{"compound": "NbCuAl", "space_group": "I4mm, #107", "system": "neutral Cu_Nb defect, relative to the pure elements, supercell of 27 atoms", "method": "r2SCAN+SOC", "defect formation enthalpy ΔH_f [eV]": 1.3}
{"compound": "La2ScInO6", "space_group": "P21/c, #14", "system": "300 K", "method": "r²SCAN", "median mean free path of heat-carrying phonons [nm]": 58, "median speed of heat-carrying phonons [km s⁻¹]": 3.0, "median relaxation time of heat-carrying phonons [ps]": 14}
{"compound": "TlLa5Te4", "space_group": "I4/m, #87", "method": "r2SCAN+rVV10", "mean atomic volume [Å³ per atom]": 34}
{"compound": "La2IrPt3Al4", "space_group": "P-4m2", "method": "r²SCAN", "SC gap [meV]": 0.41, "superconducting gap spread [%]": 35, "London penetration depth λ_L [nm]": 65, "ξ [nm]": 130, "electronic heat capacity coefficient renormalised by electron-phonon coupling [mJ/(K² mol of formula units)]": 26, "density of states at the Fermi level for both spins [per eV per atom]": 0.67}
{"compound": "HfNi3P2", "space_group": "C2/m, #12", "method": "r²SCAN", "formation energy per atom [eV per atom]": -0.9}
{"compound": "BaAgBiTe3", "space_group": "P21/m, #11", "method": "PET-MAD-S 1.6 (machine-learned potential)", "mean atomic volume [Å³ per atom]": 35}
{"compound": "Ca2Ta2VO8", "space_group": "C2/c, #15", "method": "r2SCAN+U", "electron effective mass m_n* (density of states) [m_e]": 11, "effective DOS N_c (T = 300 K) [per cm³]": 8.7e+20, "ΔE to next CB (same spin) [eV]": 0.00, "hole effective mass m_h* [m_e]": 20, "valence-band density-of-states effective mass [m_e]": 14, "valence band effective density of states N_v at 300 K [per cm³]": 1.3e+21}
{"compound": "Ca2Ir3PdGe4", "space_group": "P-4m2, #115", "system": "Mössbauer hyperfine parameters of 193Ir", "method": "r²SCAN", "mean isomer shift δ with respect to metallic iridium [mm/s]": 0.52}